{"compound": "ilmenite-type MnSnO₃(011̄2)", "space_group": "R3̄", "system": "outermost layer O, subsurface O and Mn", "method": "r2SCAN+U", "change in distance of the outermost O atoms from the slab midplane on relaxation [Å]": -0.05}
{"compound": "rocksalt CaSe(110)", "space_group": "Fm3̄m", "system": "outermost layer half a plane of CaSe, subsurface CaSe", "method": "r2SCAN+rVV10", "change in distance of the outermost Ca atoms from the slab midplane on relaxation [Å]": -0.24, "change in distance of the outermost Se atoms from the slab midplane on relaxation [Å]": -0.01}
{"compound": "Pt₃In₂(101̄0)", "space_group": "P6₃/mmc", "system": "outermost layer half a plane of In, subsurface 4 Pt", "method": "r2SCAN", "change in distance of the outermost In atoms from the slab midplane on relaxation [Å]": -0.09}
{"compound": "C₁₀H₁₈Cu₂N₄O₁₀(010)", "space_group": "P1̄", "system": "outermost layer half a plane of H, subsurface half a plane of H and O", "method": "r2SCAN+rVV10", "change in distance of the outermost H atoms from the slab midplane on relaxation [Å]": -0.51}
{"compound": "C13H14Cl2N2Zn", "space_group": "P21/m", "system": "(100) surface, ending in Cl (out of C2Cl) over Cl, ZnH2, 2 H, C2H2, N2H2, 2 C (out of C2Cl) and 2 H", "method": "r2SCAN+rVV10", "change in distance of the outermost Cl atoms from the slab midplane on relaxation [Å]": 0.06}
{"compound": "HgGa₂Se₂(0001)", "space_group": "R3̄m", "system": "outermost layer half a plane of Hg, subsurface Se", "method": "r2SCAN+rVV10", "change in distance of the outermost Hg atoms from the slab midplane on relaxation [Å]": -0.03}
{"compound": "YGa(001)", "space_group": "Cmcm", "system": "outermost layer YGa, subsurface YGa", "method": "r2SCAN", "change in distance of the outermost Y atoms from the slab midplane on relaxation [Å]": -0.08, "change in distance of the outermost Ga atoms from the slab midplane on relaxation [Å]": -0.09}
{"compound": "Cs₂PdBi₂(010)", "space_group": "Cmcm", "system": "outermost layer Cs, subsurface Cs and 2 Bi", "method": "r2SCAN+rVV10", "change in distance of the outermost Cs atoms from the slab midplane on relaxation [Å]": 0.05}
{"compound": "CaZrSiO₅(100)", "space_group": "C2/c", "system": "outermost layer O, subsurface O and CaZrSiO", "method": "r2SCAN", "change in distance of the outermost O atoms from the slab midplane on relaxation [Å]": -0.10}
{"compound": "Ba3O2S", "space_group": "P-3m1", "system": "(10-11) surface, ending in half a plane of S over Ba", "method": "r2SCAN", "change in distance of the outermost S atoms from the slab midplane on relaxation [Å]": 0.47}
{"compound": "HfMoP", "space_group": "P-62m", "system": "(10-10) surface, ending in Hf over P", "method": "r2SCAN", "change in distance of the outermost Hf atoms from the slab midplane on relaxation [Å]": -0.19}
{"compound": "C6H7BrN2O3Pb", "space_group": "P21/c", "system": "(100) surface, ending in Br over H", "method": "r2SCAN+rVV10", "change in distance of the outermost Br atoms from the slab midplane on relaxation [Å]": -0.14}